Simulation summary

With PBE0, we obtain for tetragonal RbClO₄ [#141] a volume of the unit cell of 412.3 Å³ and a number of formula units Z of 4.
Calculations on orthorhombic TaTiAl₆ [#65] with PBEsol yield a volume of the unit cell (16 atoms) of 249.5 Å³.
Calculations on cubic Li₃PTe₄ [#215] with LDA yield a volume of the unit cell (8 atoms) of 281.5 Å³.
Calculations on orthorhombic Ga₂Te₃ [#44] with CHGNet 0.3.0 (machine-learned potential) yield a volume of the unit cell of 316.5 Å³ and a number of atoms in the cell of 10.
With PBEsol, we obtain for tetragonal Pt₅Sn₂ [#123] a volume of the unit cell (7 atoms) of 121.2 Å³ and a volume per atom of 17.31 Å³.
With r2SCAN, we obtain for monoclinic Y₆AlGaSe₄ [#12] a volume of the unit cell of 597.4 Å³ and a number of formula units Z of 2.
With r2SCAN, we obtain for hexagonal SrPd₅ [#191] a volume of the unit cell (Z = 1) of 111.3 Å³.
With r2SCAN+rVV10, we obtain for orthorhombic Ca(NH₃)₂Cl₂ [#74] a volume of the unit cell (Z = 4) of 569.8 Å³ and a volume per atom of 12.95 Å³.
With r2SCAN, we obtain for tetragonal LiSrAuSnP [#129] a volume of the unit cell of 222.6 Å³ and a number of atoms in the cell of 10.
Calculations on hexagonal Ni₃GaTe₂ [#194] with r2SCAN+rVV10 yield a volume of the unit cell (12 atoms) of 216.6 Å³ and a volume per atom of 18.05 Å³.
With PBEsol, we obtain for MgLa2CoAu [P4/mmm] a volume of the unit cell of 124.7 Å³, a number of formula units Z of 1 and a volume per atom of 24.94 Å³.
With r2SCAN, we obtain for cubic Cu₄InSb [#216] a volume of the unit cell of 368.8 Å³ and a number of formula units Z of 4.
Calculations on CsRbAg2Br6 [I-4m2] with PET-OMat-S (machine-learned potential) yield a volume of the unit cell of 683.2 Å³, a number of formula units Z of 2 and a volume per atom of 34.16 Å³.
Calculations on trigonal GeBi₄Te₇ [#164] with GFN1-xTB (tight binding) yield a volume of the unit cell of 346.6 Å³ and a number of atoms in the cell of 12.
Calculations on orthorhombic PtTe₂ [#61] with r2SCAN+rVV10 yield a volume of the unit cell (Z = 4) of 335.4 Å³ and a volume per atom of 27.95 Å³.
With revM06, we obtain for tetragonal AgAlTe₂ [#122] a volume of the unit cell (Z = 4) of 492.4 Å³.
With SevenNet-l3i5 (machine-learned potential), we obtain for tetragonal Sr₄PbSe₅ [#139] a volume of the unit cell (Z = 2) of 621.5 Å³ and a volume per atom of 31.08 Å³.
Calculations on rhombohedral Pb₄ZnSe₂Te₃ [#160] with HISS yield a volume of the unit cell (hexagonal axes) of 937.1 Å³, a number of formula units Z of 3 and a volume per atom of 31.24 Å³.
Calculations on monoclinic Cu₂IO₆ [#3] with r2SCAN+rVV10 yield a volume of the unit cell (18 atoms) of 188.1 Å³.
With r2SCAN, we obtain for Ca2CuIrO6 [P-1] a volume of the unit cell (10 atoms) of 116.6 Å³.
Calculations on InAsAlP3 [P3m1] with GFN1-xTB (tight binding) yield a volume of the unit cell of 133.5 Å³, a number of formula units Z of 1 and a volume per atom of 22.25 Å³.
Calculations on monoclinic ordered Sb₃Te₁.₅Se₀.₅ [#6] with PBEsol yield a volume of the unit cell (10 atoms) of 296.4 Å³.
With PBE, we obtain for tetragonal Li₂MgI₄ [#111] a volume of the unit cell (7 atoms) of 265.3 Å³.
Calculations on orthorhombic CoPtAl₂ [#44] with PBE yield a volume of the unit cell (24 atoms) of 317.1 Å³ and a volume per atom of 13.21 Å³.
Calculations on hcp Au with r2SCAN yield a volume of the unit cell of 35.18 Å³, a number of atoms in the cell of 2 and a volume per atom of 17.59 Å³.
Calculations on ZnNi2V2O8 [Cmce] with N12 yield a volume of the unit cell of 547.9 Å³ and a number of atoms in the cell of 52.
With HSE06, we obtain for monoclinic ordered Ta₀.₅Nb₁.₅NiSi₂ [#8] a volume of the unit cell (20 atoms) of 279.7 Å³.
Calculations on hexagonal AlBN₂ [#187] with optB88-vdW yield a volume of the unit cell of 45.10 Å³ and a number of atoms in the cell of 4.
With HSE03, we obtain for cubic KVN₂ [#227] a volume of the unit cell (32 atoms) of 547.6 Å³.
Calculations on monoclinic LaCu₂BiO₂Te₂ [#8] with PBEsol (remark: doubtful: it relaxed to a cell whose proportions differ from the given one's by over 8%) yield a volume of the unit cell of 928.5 Å³ and a number of formula units Z of 6.
Calculations on rhombohedral Mn₃V₃Se₈ [#166] with r2SCAN yield a volume of the unit cell (hexagonal axes, 42 atoms) of 920.2 Å³.
Calculations on rhombohedral InF₃ [#167] with PBE yield a volume of the unit cell (hexagonal axes, 24 atoms) of 393.1 Å³ and a volume per atom of 16.38 Å³.